DFT results

When Cr2Rh8Zn in C2/m is calculated with r2SCAN meta-GGA, the NN Cr–Rh separation is 2.60 Å, the smallest rhodium–rhodium separation d_min is 2.64 Å and the NN Rh–Zn separation is 2.68 Å.
We ran r2SCAN+rVV10 on monoclinic C₃H₈S₂ in P2₁/c, No. 14 and found that its NN C–H separation is 1.09 Å and its NN C–S separation is 1.80 Å.
We ran r2SCAN+U on triclinic Ca₃V₂Si₃O₁₂ in P1̄, No. 2 and found that its NN Si–O separation is 1.64 Å, its NN V–O separation is 2.01 Å and its NN Ca–O separation is 2.35 Å.
We ran r2SCAN meta-GGA on cubic La₃Ir₄Sn₁₃ in Pm3̄n, No. 223 and found that its NN Ir–Sn separation is 2.69 Å, its smallest tin–tin separation d_min is 2.99 Å and its NN La–Sn separation is 3.45 Å.
When monoclinic Y₆C₂OSe₃ in C2/m, No. 12 is calculated with r2SCAN meta-GGA, the NN Y–C separation is 2.42 Å, the NN Y–O separation is 2.56 Å and the NN Y–Se separation is 2.87 Å.
When tetragonal ScZrAl in I4mm, No. 107 is calculated with r2SCAN meta-GGA, the NN Zr–Al separation is 2.97 Å and the NN Sc–Al separation is 3.00 Å.
We ran r2SCAN meta-GGA on tetragonal Ni₃Rh in I4/mmm, No. 139 and found that its smallest nickel–nickel separation d_min is 2.53 Å and its NN Ni–Rh separation is 2.53 Å.
We ran r2SCAN+rVV10 on monoclinic Sb₂OSe₂ in C2/m, No. 12 and found that its NN Sb–O separation is 2.02 Å and its NN Sb–Se separation is 2.58 Å.
We ran r2SCAN meta-GGA on hexagonal pentamolybdenum trisilicide and found that its NN Mo–Si separation is 2.50 Å and its smallest molybdenum–molybdenum separation d_min is 2.52 Å.
When tetragonal NiCu₂Al₄ in I4/mmm, No. 139 is calculated with r2SCAN meta-GGA, the NN Cu–Al separation is 2.50 Å and the NN Ni–Al separation is 2.50 Å.
When orthorhombic RbNa₂H₃ in Immm, No. 71 is calculated with r2SCAN meta-GGA, the NN Na–H separation is 2.26 Å and the NN Rb–H separation is 3.07 Å.
We ran r2SCAN meta-GGA on orthorhombic ScRuGe in Pnma, No. 62 and found that its NN Ru–Ge separation is 2.47 Å and its NN Sc–Ru separation is 2.81 Å.
When hexagonal Y(SH)₃ in P6₃/m, No. 176 is calculated with r2SCAN meta-GGA, the NN H–S separation is 1.34 Å and the NN Y–S separation is 2.87 Å.
We ran r2SCAN meta-GGA on hexagonal Mg₄Ir₂GaSi in P6̄m2, No. 187 and found that its NN Ir–Ga separation is 2.44 Å, its NN Ir–Si separation is 2.44 Å and its smallest magnesium–magnesium separation d_min is 2.84 Å.
When orthorhombic Ce₂GaAl₅ in Amm2, No. 38 is calculated with r2SCAN meta-GGA, the smallest aluminum–aluminum separation d_min is 2.73 Å, the NN Ga–Al separation is 2.74 Å, the NN Ce–Al separation is 3.15 Å and the NN Ce–Ga separation is 3.15 Å.
When monoclinic Cd₂PdNpO₆ in C2/m, No. 12 is calculated with r2SCAN meta-GGA, the NN Np–O separation is 1.91 Å, the NN Pd–O separation is 2.01 Å and the NN Cd–O separation is 2.16 Å.
We ran r2SCAN meta-GGA on monoclinic Na₃TiF₇ in Cm, No. 8 and found that its NN Ti–F separation is 1.93 Å and its NN Na–F separation is 2.23 Å.
When orthorhombic vanadium(III) oxychloride in Pmmn, No. 59 is calculated with r2SCAN+U+rVV10, the NN V–O separation is 1.96 Å and the NN V–Cl separation is 2.37 Å.
When monoclinic K₂CeU₂Se₆ in C2/m, No. 12 is calculated with r2SCAN+rVV10, the NN U–Se separation is 2.89 Å, the NN Ce–Se separation is 2.97 Å and the NN K–Se separation is 3.31 Å.
We ran r2SCAN meta-GGA on tetragonal MgHf₃Ru₂ in P4/mmm, No. 123 and found that its NN Hf–Ru separation is 2.79 Å and its NN Mg–Hf separation is 3.00 Å.
When monoclinic Ga₂TiO₅ in P2₁, No. 4 is calculated with r2SCAN meta-GGA, the NN Ti–O separation is 1.82 Å and the NN Ga–O separation is 1.88 Å.
When rhombohedral Sr₆Ca₁₂Mg in R3̄, No. 148 is calculated with r2SCAN meta-GGA, the NN Ca–Mg separation is 3.80 Å, the NN Sr–Mg separation is 3.80 Å and the smallest calcium–calcium separation d_min is 3.81 Å.
We ran r2SCAN+rVV10 on monoclinic C₈H₂₀NiO₄P₂S₄ in P2₁/c, No. 14 and found that its NN H–C separation is 1.09 Å, its NN C–O separation is 1.46 Å, its NN P–O separation is 1.58 Å, its NN P–S separation is 2.00 Å and its NN Ni–S separation is 2.21 Å.
We ran r2SCAN meta-GGA on cubic Mg₃Rh₂Ga in Fd3̄m, No. 227 and found that its NN Rh–Ga separation is 2.57 Å and its NN Mg–Rh separation is 2.72 Å.
We ran r2SCAN+U+rVV10 on monoclinic Rb₂TlMoCl₆ in P2₁/m, No. 11 and found that its NN Mo–Cl separation is 2.46 Å, its NN Tl–Cl separation is 2.99 Å and its NN Rb–Cl separation is 3.27 Å.
We ran r2SCAN meta-GGA on monoclinic HfZr₃Pd₄ in Pm, No. 6 and found that its NN Zr–Pd separation is 2.76 Å and its NN Hf–Pd separation is 2.79 Å.
We ran r2SCAN meta-GGA on Sc6ZrSn in P4/mmm and found that its NN Sc–Zr separation is 3.18 Å, its smallest scandium–scandium separation d_min is 3.20 Å and its NN Sc–Sn separation is 3.25 Å.
When trigonal K₃FeAs₂O₆ in P3̄m1, No. 164 is calculated with r2SCAN+U, the NN As–O separation is 1.76 Å, the NN Fe–O separation is 2.05 Å and the NN K–O separation is 2.77 Å.
When orthorhombic CsPbCuF₆ in Imma, No. 74 is calculated with r2SCAN meta-GGA, the NN Cu–F separation is 1.88 Å, the NN Pb–F separation is 2.38 Å and the NN Cs–F separation is 2.96 Å.
When Ti5Se4 in I4/m is calculated with r2SCAN meta-GGA, the NN Ti–Se separation is 2.60 Å.
We ran r2SCAN meta-GGA on orthorhombic Ba₃Au₄ in Immm, No. 71 and found that its smallest gold–gold separation d_min is 2.79 Å and its NN Ba–Au separation is 3.32 Å.
When Sr3Lu2O6 in I4/mmm is calculated with r2SCAN meta-GGA, the NN Lu–O separation is 2.05 Å and the NN Sr–O separation is 2.35 Å.